With r²SCAN, we obtain for N2H9InP2O8 (space group Fdd2) an electric field gradient Vzz at N of -0.81 ×10²¹ V/m², an asymmetry parameter η of the N EFG tensor of 0.44, a magnitude of the N quadrupole coupling constant of 0.400 MHz, a highest N NQR frequency of 0.345 MHz, an electric field gradient Vzz at In of 4.21 ×10²¹ V/m² and an asymmetry parameter η of the In EFG tensor of 0.01. With r²SCAN, we obtain for RhZnAl2 (space group I-4m2) an electric field gradient Vzz at Rh of -1.57 ×10²¹ V/m², an asymmetry parameter η of the Rh EFG tensor of 0.00, an electric field gradient Vzz at Zn of -1.29 ×10²¹ V/m², an asymmetry parameter η of the Zn EFG tensor of 0.00, a magnitude of the Zn quadrupole coupling constant of 3.79 MHz and a highest Zn NQR frequency of 1.14 MHz. With r²SCAN, we obtain for MgZr6Bi (space group Amm2) an electric field gradient Vzz at Mg of 2.19 ×10²¹ V/m², an asymmetry parameter η of the Mg EFG tensor of 0.21, a magnitude of the Mg quadrupole coupling constant of 10.5 MHz, a highest Mg NQR frequency of 3.13 MHz, an electric field gradient Vzz at Bi of 10.1 ×10²¹ V/m² and an asymmetry parameter η of the Bi EFG tensor of 0.38. Calculations on YGeTe4 (space group Cmc21) with r²SCAN+rVV10 yield an electric field gradient Vzz at Y of -1.64 ×10²¹ V/m², an asymmetry parameter η of the Y EFG tensor of 0.10, an electric field gradient Vzz at Ge of -6.34 ×10²¹ V/m², an asymmetry parameter η of the Ge EFG tensor of 0.26, a magnitude of the Ge quadrupole coupling constant of 30.0 MHz and a highest Ge NQR frequency of 4.98 MHz. With r²SCAN, we obtain for Ag2TaNbO6 (space group P4/mmm) an electric field gradient Vzz at Ag of 0.00 ×10²¹ V/m², an electric field gradient Vzz at Ta of 0.074 ×10²¹ V/m², an asymmetry parameter η of the Ta EFG tensor of 0.00, a magnitude of the Ta quadrupole coupling constant of 5.66 MHz, a highest Ta NQR frequency of 1.21 MHz and an electric field gradient Vzz at Nb of -0.011 ×10²¹ V/m². Calculations on Ag2O (space group Cmcm) with r²SCAN yield an electric field gradient Vzz at O of -2.53 ×10²¹ V/m², an asymmetry parameter η of the O EFG tensor of 0.28, a magnitude of the O quadrupole coupling constant of 1.57 MHz and a highest O NQR frequency of 0.463 MHz. With r²SCAN, we obtain for CrMnZn2 (space group Pm) an electric field gradient Vzz at Cr of -0.66 ×10²¹ V/m², an asymmetry parameter η of the Cr EFG tensor of 0.51, a magnitude of the Cr quadrupole coupling constant of 2.41 MHz, a highest Cr NQR frequency of 1.25 MHz, an electric field gradient Vzz at Mn of -1.73 ×10²¹ V/m² and an asymmetry parameter η of the Mn EFG tensor of 0.29. Calculations on Sc2Rh5CuB2 (space group P4/mbm) with r²SCAN yield an electric field gradient Vzz at Sc of -2.06 ×10²¹ V/m², an asymmetry parameter η of the Sc EFG tensor of 0.90, a magnitude of the Sc quadrupole coupling constant of 10.9 MHz, a highest Sc NQR frequency of 2.14 MHz, an electric field gradient Vzz at Cu of 0.99 ×10²¹ V/m² and an asymmetry parameter η of the Cu EFG tensor of 0.00. Calculations on Ba3Rh4Sn16 (space group I4/mmm) with r²SCAN yield an electric field gradient Vzz at Rh of 1.89 ×10²¹ V/m² and an asymmetry parameter η of the Rh EFG tensor of 0.44. Calculations on Co4GaS8 (space group F-43m) with r²SCAN yield an electric field gradient Vzz at Co of -2.11 ×10²¹ V/m², an asymmetry parameter η of the Co EFG tensor of 0.00, a magnitude of the Co quadrupole coupling constant of 21.5 MHz, a highest Co NQR frequency of 4.60 MHz and an electric field gradient Vzz at Ga of 0.00 ×10²¹ V/m². Calculations on Th4PdPt3 (space group Pmm2) with r²SCAN yield an electric field gradient Vzz at Pd of 8.83 ×10²¹ V/m², an asymmetry parameter η of the Pd EFG tensor of 0.80, a magnitude of the Pd quadrupole coupling constant of 141 MHz and a highest Pd NQR frequency of 38.5 MHz. With r²SCAN, we obtain for AuRh2Se4 (space group Fd-3m) an electric field gradient Vzz at Au of 0.00 ×10²¹ V/m², an electric field gradient Vzz at Rh of -3.15 ×10²¹ V/m², an asymmetry parameter η of the Rh EFG tensor of 0.00, an electric field gradient Vzz at Se of 6.99 ×10²¹ V/m² and an asymmetry parameter η of the Se EFG tensor of 0.00. With r²SCAN+rVV10, we obtain for K3HCl2 (space group Immm) an electric field gradient Vzz at H of -0.032 ×10²¹ V/m², an asymmetry parameter η of the H EFG tensor of 0.70, a magnitude of the H quadrupole coupling constant of 0.0022 MHz, a highest H NQR frequency of 0.002 MHz, an electric field gradient Vzz at Cl of 0.43 ×10²¹ V/m² and an asymmetry parameter η of the Cl EFG tensor of 0.47. Calculations on BaLaCuS3 (space group Pnma) with r²SCAN yield an electric field gradient Vzz at Ba of -2.74 ×10²¹ V/m², an asymmetry parameter η of the Ba EFG tensor of 0.70, a magnitude of the Ba quadrupole coupling constant of 15.7 MHz, a highest Ba NQR frequency of 8.45 MHz, an electric field gradient Vzz at La of 6.66 ×10²¹ V/m² and an asymmetry parameter η of the La EFG tensor of 0.63. Calculations on BiAlO3 (space group Pmc21) with r²SCAN yield an electric field gradient Vzz at Bi of -35.0 ×10²¹ V/m², an asymmetry parameter η of the Bi EFG tensor of 0.53, a magnitude of the Bi quadrupole coupling constant of 357 MHz, a highest Bi NQR frequency of 58.2 MHz, an electric field gradient Vzz at Al of 1.30 ×10²¹ V/m² and an asymmetry parameter η of the Al EFG tensor of 0.05. Calculations on MgHfCu2 (space group P4/mmm) with r²SCAN yield an electric field gradient Vzz at Mg of -1.00 ×10²¹ V/m², an asymmetry parameter η of the Mg EFG tensor of 0.00, a magnitude of the Mg quadrupole coupling constant of 4.83 MHz, a highest Mg NQR frequency of 1.45 MHz, an electric field gradient Vzz at Hf of 6.47 ×10²¹ V/m² and an asymmetry parameter η of the Hf EFG tensor of 0.00.